| Crystal | Space group | Theory | Result |
|---|---|---|---|
| PbCdH4 | P4/mmm | PET-OMAD-S (machine-learned potential) | unit-cell volume (6 atoms) 72.65 Å³ |
| β-NiZn | Pm-3m, No. 221 | GGA-PBE | unit-cell volume 24.10 Å³; number of atoms in the cell 2 |
| MgZrRhIn | F-43m | HSE | cell volume 284.8 Å³; number of formula units Z 4 |
| Al<sub>3</sub>PAs<sub>2</sub> | Imm2, No. 44 | GGA-PBEsol | unit cell volume 265.3 Å³; number of atoms in the cell 12; volume per atom 22.11 Å³ |
| LiMgNi<sub>2</sub>O<sub>4</sub> | Imma, No. 74 | GGA-PBE | unit cell volume (32 atoms) 290.2 Å³; volume per atom 9.070 Å³ |
| cubic copper nitride | - | AM05 | unit cell volume (4 atoms) 53.66 Å³ |
| Mo<sub>2</sub>SiP | Pmn2<sub>1</sub>, No. 31 | r²SCAN+SOC | unit cell volume (8 atoms) 117.2 Å³; volume per atom 14.65 Å³ |
| Sr<sub>2</sub>HfTiO<sub>6</sub> | P4/mmm, No. 123 | MACE-MPA-0 (machine-learned potential) | unit cell volume 132.1 Å³; number of atoms in the cell 10 |
| CdZn<sub>2</sub>SSe<sub>2</sub> | Cm, No. 8 | GGA-PBEsol | volume of the unit cell (12 atoms) 275.5 Å³ |
| Nd<sub>10</sub>OSe<sub>14</sub> | I4<sub>1</sub>/acd, No. 142 | AM05 | cell volume 4954 Å³; number of atoms in the cell 200 |
| PtIn16Nb15O48 | R3 | r²SCAN+rVV10 | cell volume V (hexagonal axes, 240 atoms) 3905 Å³ |
| scheelite-type lanthanum arsenate | - | r²SCAN+rVV10 | unit-cell volume (Z = 4) 316.8 Å³ |
| olivine lithium nickel phosphate | - | HSE | conventional cell volume (Z = 4) 275.5 Å³; volume per atom 9.840 Å³ |
| Tl<sub>2</sub>TaCl<sub>6</sub> | P-3m1, No. 164 | GGA-PBEsol | conventional cell volume (9 atoms) 235.6 Å³ |
| In<sub>3</sub>BN<sub>2</sub>P<sub>2</sub> | P3m1, No. 156 | TM | unit cell volume 134.7 Å³; number of atoms in the cell 8 |
| Sr<sub>3</sub>VN<sub>3</sub> | Cmcm, No. 63 | GGA-PBEsol | volume of the conventional unit cell 510.1 Å³; number of formula units Z 4; volume per atom 18.22 Å³ |
| β-quartz silica | - | GGA-PBE | volume of the unit cell 126.2 Å³; number of atoms in the cell 9; volume per atom 14.02 Å³ |
| β′-AgZn | Pm-3m | PET-OMAD-S (machine-learned potential) | unit cell volume 30.23 Å³; number of formula units Z 1 |
| PdIn | P-6m2, No. 187 | MACE-MPA-0 (machine-learned potential) | unit cell volume (Z = 1) 37.90 Å³ |
| YZn<sub>4</sub>Al<sub>8</sub> | I4/mmm, No. 139 | GGA-PBE | unit cell volume (26 atoms) 444.5 Å³ |
| La<sub>2</sub>Al<sub>4</sub>O<sub>9</sub> | Pbam, No. 55 | r²SCAN | unit cell volume 363.3 Å³; number of formula units Z 2; volume per atom 12.11 Å³ |
| Ti3Cu2NiGa2Al | Amm2 | r²SCAN | unit cell volume 253.8 Å³; number of atoms in the cell 18 |
| TiFeSi<sub>2</sub> | Immm, No. 71 | r²SCAN | cell volume 612.0 Å³; number of atoms in the cell 48 |
| NdVGe<sub>3</sub> | P6<sub>3</sub>/mmc, No. 194 | r²SCAN | unit cell volume (Z = 2) 192.2 Å³ |
| C<sub>5</sub>H<sub>4</sub>N<sub>2</sub>O<sub>3</sub>S<sub>2</sub> | P-1, No. 2 | HSE06+D3 | unit cell volume 356.8 Å³; number of formula units Z 2 |
| YAlN<sub>2</sub> | Pna2<sub>1</sub>, No. 33 | r²SCAN+D3(BJ)-ATM | unit cell volume 217.8 Å³; number of atoms in the cell 16 |
| K2TlGaSe6 | Cm | LDA | unit cell volume 533.5 Å³; number of atoms in the cell 20 |
| Pt3PdSe8 | R-3m | BEEF-vdW | unit cell volume (hexagonal axes, 36 atoms) 911.4 Å³ |
| TaVCo | P4/nbm, No. 125 | r²SCAN | unit cell volume (Z = 8) 334.4 Å³ |
| KSrFeAmO<sub>6</sub> | F-43m, No. 216 | r²SCAN+U | unit cell volume (Z = 4) 533.6 Å³ |
| UTe2Cl | Cmcm | r²SCAN+rVV10 | unit-cell volume 470.4 Å³; number of formula units Z 4 |
| pertechnetyl fluoride | P-42<sub>1</sub>m, No. 113 | r²SCAN+rVV10 | unit cell volume 255.0 Å³; number of atoms in the cell 20 |